Calculated properties

According to r2SCAN+rVV10, ordered Cd0.75Zn0.25Se in P-43m, no. 215 (T/K = 300) has a lattice contribution to the thermal conductivity of 5.0 W m-1 K-1, a lattice thermal conductivity κ_pure of isotopically pure material of 5.0 W m-1 K-1, a κph with boundary scattering for 100 nm grains of 2.5 W m-1 K-1, a phonon thermal diffusivity Dph of 3.3 mm²/s, a CV of 1.49 MJ/(m³ K) and a heat-capacity-weighted anharmonic phonon linewidth as a percentage of frequency of 2.5.

According to r²SCAN, YNiC2 in Amm2 has a zz component of the Y electric-field-gradient tensor in its principal axis system of -1.91 ×10²¹ V/m², a quadrupole asymmetry parameter for yttrium of 0.47, a zz component of the Ni electric-field-gradient tensor in its principal axis system of -0.94 ×10²¹ V/m², a quadrupole asymmetry parameter for nickel of 0.78, an unsigned quadrupole coupling constant (QCC) of Ni of 3.69 MHz and a highest Ni NQR frequency of 2.02 MHz.

According to LAK, BiScNa2Se2S2 in P2/m, no. 10 ((001) biaxial strain, ε = +0.5%) has a hole effective mass (harmonic mean over directions) of 0.457 m_0 and an optical transition energy (median) of 4.879 eV.

At the r2SCAN+rVV10 level, P4/mbm YB4(001) on I4/mmm Ba2HfS4(001) (remark: this method failed a lab check: work of separation) shows an interfacial work of separation of 1.98 J/m².

At the r2SCAN+rVV10 level, NbTlSe3 in P2_1/c, no. 14 shows a mass per unit volume of 6.93 g cm⁻³, an energy relative to competing phases of 16 meV/atom and a cohesion energy of 4.21 eV atom⁻¹.

According to r²SCAN, Sc4RhBi in P21/m has a net spin moment with SOC of 1.81 μB per formula unit.

According to GGA-PBEsol, a (100) film of Tl3Na2Br5 (~13 Å thick, indexed on the ordered crystal's axes, outermost Tl replaced by Cs) has a calculated band-gap energy of 3.14 eV.

According to r2SCAN with HSE06 band edges, a F atom occupying an O lattice site in ZrHfCa2O6 in P2_1/c, no. 14 (crystallographic site 4e, x/a = 0.35, y/b = 0.04, z/c = 0.25) (remark: further charges may be stable) has a transition level ε(0/+) measured from the VBM of 5.39 eV and a donor ionization energy (0/+) of 0.46 eV.

At the derived from HSE06, and from the study of self-trapping (r2SCAN, with the carrier's self-interaction removed), with any spin-orbit correction level, AgMgPO4·H2O in Pc, no. 7 shows a calculated conduction band minimum relative to the small hole polaron level, with any spin-orbit correction to Eg of 1.58 eV.

At the r²SCAN level, Zn3AgPt4Sr2 in P-4m2, no. 115 shows a NN Pt–Zn separation of 2.48 Å, a NN Pt–Ag separation of 2.68 Å and a NN Sr–Pt separation of 3.21 Å.

According to r²SCAN, huntite CaMg3C4O12 (T/K = 600) has a median group velocity of heat-carrying phonons of 3.2 km s⁻¹.

According to r2SCAN+U, Mn2GeO4 in Fd-3m (temperature: 300) has a Γ_4ph/Γ_total of heat-carrying phonons at 300 K (r2SCAN+U, BTE) of 5.9 % and a r2SCAN+U BTE phonon MFP at 50% thermal conductivity accumulation at 300 K of 68.0 nm.